First-principles data

At the r2SCAN level, Rh2ScSi3 [I4/mmm] shows an unscreened plasma energy of the conduction electrons of 3.30 eV, an unscreened plasma energy (minimum over polarisation directions) of 1.91 eV, a ħω of the lowest plasmon of 19.08 eV, a −Re(ε)/Im(ε) at a wavelength of 633 nm of 0.10, a fraction of incident sunlight absorbed by an opaque specimen of 46 % and a VLT (10 nm film) of 34 %.
At the r2SCAN level, Zr4Ni3Pd [Pmm2] shows an unscreened plasma energy of the conduction electrons of 3.39 eV, an unscreened plasma energy (minimum over polarisation directions) of 3.07 eV, a ħω of the lowest plasmon of 14.29 eV, a fraction of incident sunlight absorbed by an opaque specimen of 42 %, a VLT (10 nm film) of 23 % and an energy width ΔE of the hyperbolic window of 0.00 eV.
According to r2SCAN, NbO2 [P-1] has an unscreened plasma energy of the conduction electrons of 2.45 eV, an unscreened plasma energy (minimum over polarisation directions) of 0.96 eV, a ħω of the lowest plasmon of 12.43 eV, an interband transition threshold of 0.36 eV, a fraction of incident sunlight absorbed by an opaque specimen of 72 % and a VLT (10 nm film) of 67 %.
According to r2SCAN, Ga5RhSc3 [Amm2] has an unscreened plasma energy of the conduction electrons of 2.67 eV, an unscreened plasma energy (minimum over polarisation directions) of 1.98 eV, a ħω of the lowest plasmon of 14.78 eV, a fraction of incident sunlight absorbed by an opaque specimen of 45 %, a VLT (10 nm film) of 20 % and an energy width ΔE of the hyperbolic window of 0.00 eV.
According to r2SCAN, AlPdRhZr [I-4m2] has an unscreened plasma energy of the conduction electrons of 2.14 eV, an unscreened plasma energy (minimum over polarisation directions) of 1.80 eV, a ħω of the lowest plasmon of 15.64 eV, a fraction of incident sunlight absorbed by an opaque specimen of 47 %, a VLT (10 nm film) of 20 % and an energy width ΔE of the hyperbolic window of 0.00 eV.
At the r2SCAN level, Al2Ga [Fddd] shows an unscreened plasma energy of the conduction electrons of 11.18 eV, an unscreened plasma energy (minimum over polarisation directions) of 10.75 eV, a ħω of the lowest plasmon of 14.96 eV, a −Re(ε)/Im(ε) at a wavelength of 633 nm of 2.5, a fraction of incident sunlight absorbed by an opaque specimen of 9 % and a VLT (10 nm film) of 7 %.
At the r2SCAN level, Os3Pu5 [I4/mcm] shows an unscreened plasma energy of the conduction electrons of 2.14 eV, an unscreened plasma energy (minimum over polarisation directions) of 1.98 eV, a ħω of the lowest plasmon of 14.21 eV, a fraction of incident sunlight absorbed by an opaque specimen of 38 %, a VLT (10 nm film) of 16 % and an energy width ΔE of the hyperbolic window of 0.00 eV.
At the r²SCAN+rVV10 level, half-Heusler AgMgSb shows an unscreened plasma energy of the conduction electrons of 2.49 eV, a ħω of the lowest plasmon of 0.55 eV, an energy width of the transparent range above the plasmon of 0.03 eV, a fraction of incident sunlight absorbed by an opaque specimen of 58 %, a VLT (10 nm film) of 28 % and a mean imaginary dielectric constant ε₂ due to interband transitions at wavelengths of 800 to 2500 nm of 5.7.